First-principles data

1. PtNiAl2 [Pmn21]: DFT (PBE) volume of the unit cell 112.6 Å³, number of formula units Z 2
2. NaVO3 [P21/m]: r2SCAN meta-GGA volume of the unit cell (Z = 2) 144.5 Å³, volume per atom 14.45 Å³
3. Na13C4F12 [P4/mmm]: r2SCAN meta-GGA volume of the unit cell (58 atoms) 810.3 Å³
4. MgSiN2 [P3m1]: DFT (PBE) volume of the unit cell (4 atoms) 44.37 Å³
5. YHfAu4 [P4/mmm]: WC volume of the unit cell (Z = 1) 113.9 Å³, volume per atom 18.98 Å³
6. CsNaH2 [P4/nmm]: r2SCAN+rVV10 volume of the unit cell 175.4 Å³, number of atoms in the cell 8
7. CuSc2InN [P4/mmm]: DFT-LDA volume of the unit cell (5 atoms) 75.90 Å³
8. Ni2AuCuSn4 [P2/m]: r2SCAN meta-GGA volume of the unit cell 149.6 Å³, number of formula units Z 1, volume per atom 18.70 Å³
9. Eu3SnN [Pm-3m]: r2SCAN meta-GGA volume of the unit cell (5 atoms) 126.8 Å³
10. LaCd2 [P6/mmm]: DFT (PBEsol) volume of the unit cell (3 atoms) 75.76 Å³, volume per atom 25.25 Å³
11. YOs4B4 [P42/nmc]: r2SCAN meta-GGA volume of the unit cell (18 atoms) 213.5 Å³, volume per atom 11.86 Å³
12. Cd3Ti4S8Cl6 [P-3]: r2SCAN+D4 volume of the unit cell 489.9 Å³, number of atoms in the cell 21, volume per atom 23.33 Å³
13. pyrochlore Tb2Sn2O7: r2SCAN meta-GGA volume of the unit cell 1130 Å³, number of atoms in the cell 88, volume per atom 12.84 Å³
14. Mg2NbSb3 [Cmcm]: PET-OMat-S (machine-learned potential) volume of the unit cell (24 atoms) 585.4 Å³, volume per atom 24.39 Å³
15. Ti2NbCN2 [I4mm]: r2SCAN meta-GGA volume of the unit cell 121.9 Å³, number of formula units Z 2, volume per atom 10.16 Å³
16. La6InGe2 [P-62m]: DFT (PBEsol) volume of the unit cell (Z = 1) 263.8 Å³, volume per atom 29.31 Å³